* Au3InSb in P3m1, No. 156: SevenNet-l3i5 (machine-learned potential) unit cell volume (5 atoms) 114.1 Å³, volume per atom 22.81 Å³
* CaZn4Se5 in P213, No. 198: r²SCAN+rVV10 unit cell volume 916.0 Å³, number of atoms in the cell 40, volume per atom 22.90 Å³
* Pt4AuZn10 in R-3m, No. 166: DFT (r2SCAN) cell volume V (hexagonal axes) 779.8 Å³, number of atoms in the cell 45
* Pt2AlO6 in P42/mnm, No. 136: DFT (r2SCAN) volume of the unit cell 182.9 Å³, number of atoms in the cell 18
* Zr3NbN4 in Pm-3m, No. 221: DFT (PBE) unit cell volume (8 atoms) 94.21 Å³
* Ag2HgGeS3Te in Cm, No. 8: HSE12s conventional cell volume 405.3 Å³, number of formula units Z 2, volume per atom 25.33 Å³
* Sb4S2Se3Te in Pm: rev-vdW-DF2 cell volume V 277.6 Å³, number of formula units Z 1, volume per atom 27.76 Å³
* TeO2 in Pmc21: HSE06+D3(BJ) cell volume (Z = 4) 179.1 Å³, volume per atom 14.92 Å³